Crystal	Space group	Functional	Remark	Result	expt.
FeCoSi2	P21	r2SCAN meta-GGA	-	E_hull 0.0 meV/atom; energy of cohesion 5.08 eV atom⁻¹; N(EF) 0.14 per eV per atom; γ_bare 1.28 mJ/(mol K²); ρ 6.63 g/cc	-
NbTi5C4	C2/m	r2SCAN meta-GGA	-	E_hull 75 meV/atom; energy of cohesion 6.83 eV atom⁻¹; N(EF) 0.58 per eV per atom; γ_bare 13.6 mJ/(mol K²); ρ 5.13 g/cc	-
V2S	P4/nmm	r²SCAN+rVV10	-	E_hull 151 meV/atom; energy of cohesion 5.06 eV atom⁻¹; N(EF) 0.57 per eV per atom; γ_bare 4.02 mJ/(mol K²); ρ 5.20 g/cc	-
NbZnSr2O6	C2/m	r2SCAN meta-GGA	-	E_hull 69 meV/atom; energy of cohesion 5.51 eV atom⁻¹; N(EF) 0.30 per eV per atom; γ_bare 7.1 mJ/(mol K²); ρ 5.68 g/cc	-
Sc8SiSe4S3	R-3m	r2SCAN meta-GGA	-	E_hull 22 meV/atom; energy of cohesion 5.33 eV atom⁻¹; N(EF) 0.45 per eV per atom; γ_bare 17.1 mJ/(mol K²); ρ 4.28 g/cc	-
CuNi2	Immm	r2SCAN meta-GGA	-	E_hull 60 meV/atom; energy of cohesion 4.34 eV atom⁻¹; N(EF) 1.15 per eV per atom; γ_bare 8.16 mJ/(mol K²); ρ 9.27 g/cc	-
Fe2Y7Se2	Imm2	r2SCAN meta-GGA	-	E_hull 75 meV/atom; energy of cohesion 4.59 eV atom⁻¹; N(EF) 0.42 per eV per atom; γ_bare 10.9 mJ/(mol K²); ρ 5.32 g/cc	-
Mo3W4V4	I4/mmm	r2SCAN meta-GGA	-	E_hull 23 meV/atom; energy of cohesion 6.22 eV atom⁻¹; N(EF) 0.54 per eV per atom; γ_bare 14.0 mJ/(mol K²); ρ 12.51 g/cc; spin-orbit-corrected formation energy per atom -0.085 eV atom⁻¹	-
In3ZnSc6	P21/m	r2SCAN meta-GGA	-	E_hull 61 meV/atom; energy of cohesion 3.70 eV atom⁻¹; N(EF) 0.66 per eV per atom; γ_bare 15.7 mJ/(mol K²); ρ 5.12 g/cc	-
AuPt3La2Si4	P-4m2	r2SCAN meta-GGA	-	E_hull 12 meV/atom; energy of cohesion 5.78 eV atom⁻¹; N(EF) 0.42 per eV per atom; γ_bare 9.8 mJ/(mol K²); ρ 10.47 g/cc; spin-orbit-corrected formation energy per atom -1.081 eV atom⁻¹	-
TiAgAl2	P4/mmm	r2SCAN meta-GGA	-	E_hull 89 meV/atom; energy of cohesion 3.95 eV atom⁻¹; N(EF) 0.54 per eV per atom; γ_bare 5.12 mJ/(mol K²); ρ 5.41 g/cc	-
AuZrTe2	Amm2	r²SCAN+rVV10	-	E_hull 88 meV/atom; energy of cohesion 4.41 eV atom⁻¹; N(EF) 0.31 per eV per atom; γ_bare 2.92 mJ/(mol K²); ρ 9.26 g/cc; spin-orbit-corrected formation energy per atom -0.697 eV atom⁻¹	-
OsCrEuO6	P-31c	r2SCAN meta-GGA	-	E_hull 29 meV/atom; energy of cohesion 5.52 eV atom⁻¹; N(EF) 0.55 per eV per atom; γ_bare 11.61 mJ/(mol K²); ρ 7.19 g/cc; spin-orbit-corrected formation energy per atom -2.100 eV atom⁻¹	-
RuMnGe	P-62m	r2SCAN meta-GGA	-	E_hull 0.0 meV/atom; energy of cohesion 4.79 eV atom⁻¹; N(EF) 0.32 per eV per atom; γ_bare 2.31 mJ/(mol K²); ρ 8.80 g/cc	-
CuAl2-type iron digermanide (FeGe2)	-	r2SCAN meta-GGA	-	E_hull 130 meV/atom; energy of cohesion 4.05 eV atom⁻¹; N(EF) 0.15 per eV per atom; γ_bare 1.05 mJ/(mol K²); ρ 7.77 g/cc	density 7.7 g/cm³ (tetragonal)
PtRuYSi2	I-4m2	r2SCAN meta-GGA	-	E_hull 1 meV/atom; energy of cohesion 6.18 eV atom⁻¹; N(EF) 0.39 per eV per atom; γ_bare 4.65 mJ/(mol K²); ρ 8.87 g/cc; spin-orbit-corrected formation energy per atom -1.089 eV atom⁻¹	-
BiPtEr	F-43m	r2SCAN meta-GGA	4f levels left out	E_hull 0.0 meV/atom; N(EF) 0.018 per eV per atom; γ_bare 0.12 mJ/(mol K²); ρ 12.89 g/cc; spin-orbit-corrected formation energy per atom -1.124 eV atom⁻¹	-
Mg4PdGa	I422	r2SCAN meta-GGA	-	E_hull 0.0 meV/atom; energy of cohesion 2.66 eV atom⁻¹; N(EF) 0.31 per eV per atom; γ_bare 4.32 mJ/(mol K²); ρ 3.95 g/cc	-
Cu2PdSr2	C2/c	r2SCAN meta-GGA	-	E_hull 90 meV/atom; energy of cohesion 3.30 eV atom⁻¹; N(EF) 0.48 per eV per atom; γ_bare 5.60 mJ/(mol K²); ρ 5.94 g/cc	-
Y8RuAg2	C2/m	r2SCAN meta-GGA	-	E_hull 44 meV/atom; energy of cohesion 4.29 eV atom⁻¹; N(EF) 0.67 per eV per atom; γ_bare 17.3 mJ/(mol K²); ρ 5.73 g/cc	-
Ca2P	I4/mmm	r²SCAN+rVV10	-	E_hull 71 meV/atom; energy of cohesion 3.72 eV atom⁻¹; N(EF) 0.25 per eV per atom; γ_bare 1.77 mJ/(mol K²); ρ 2.43 g/cc	-
Sc5HfAu6	Immm	r2SCAN meta-GGA	-	E_hull 29 meV/atom; energy of cohesion 4.70 eV atom⁻¹; N(EF) 0.62 per eV per atom; γ_bare 17.4 mJ/(mol K²); ρ 11.27 g/cc; spin-orbit-corrected formation energy per atom -0.819 eV atom⁻¹	-
Rh6YSi4	P-6m2	r2SCAN meta-GGA	-	E_hull 0.0 meV/atom; energy of cohesion 6.09 eV atom⁻¹; N(EF) 0.33 per eV per atom; γ_bare 8.5 mJ/(mol K²); ρ 8.60 g/cc	-
Ni8LaCaC2	P6/mmm	r2SCAN meta-GGA	-	E_hull 14 meV/atom; energy of cohesion 5.07 eV atom⁻¹; N(EF) 0.65 per eV per atom; γ_bare 18.4 mJ/(mol K²); ρ 7.58 g/cc	-
Zn3NaRb4F12	Im-3m	r2SCAN meta-GGA	-	E_hull 0.0 meV/atom; energy of cohesion 3.70 eV atom⁻¹; N(EF) 0.32 per eV per atom; γ_bare 15.2 mJ/(mol K²); ρ 4.57 g/cc	-
CrP	Pnma	r2SCAN meta-GGA	-	E_hull 0.0 meV/atom; energy of cohesion 4.01 eV atom⁻¹; N(EF) 0.21 per eV per atom; γ_bare 0.98 mJ/(mol K²); ρ 4.95 g/cc	density 5.49 g/cm³ (theoretical density)
CeTiAsO2	Cmcm	r2SCAN meta-GGA	-	E_hull 0.0 meV/atom; energy of cohesion 6.21 eV atom⁻¹; N(EF) 0.67 per eV per atom; γ_bare 7.85 mJ/(mol K²); ρ 6.42 g/cc	-
Ga7Pd4Ca3	C2/m	r2SCAN meta-GGA	-	E_hull 34 meV/atom; energy of cohesion 3.72 eV atom⁻¹; N(EF) 0.34 per eV per atom; γ_bare 11.3 mJ/(mol K²); ρ 6.63 g/cc	-
USc3Tl4S8	R-3m	r2SCAN meta-GGA	-	E_hull 26 meV/atom; energy of cohesion 4.62 eV atom⁻¹; N(EF) 0.09 per eV per atom; γ_bare 3.5 mJ/(mol K²); ρ 6.16 g/cc; spin-orbit-corrected formation energy per atom -1.482 eV atom⁻¹	-
Al2RhSr2	R-3m	r2SCAN meta-GGA	-	E_hull 75 meV/atom; energy of cohesion 3.74 eV atom⁻¹; N(EF) 0.39 per eV per atom; γ_bare 4.60 mJ/(mol K²); ρ 3.63 g/cc	-
RhBaBN	P4/nmm	r2SCAN meta-GGA	-	E_hull 97 meV/atom; energy of cohesion 5.40 eV atom⁻¹; N(EF) 0.52 per eV per atom; γ_bare 4.92 mJ/(mol K²); ρ 6.92 g/cc	-
IrYbO3	Cmcm	r2SCAN meta-GGA	-	E_hull 93 meV/atom; energy of cohesion 5.62 eV atom⁻¹; N(EF) 0.84 per eV per atom; γ_bare 9.90 mJ/(mol K²); ρ 12.29 g/cc; spin-orbit-corrected formation energy per atom -2.128 eV atom⁻¹	-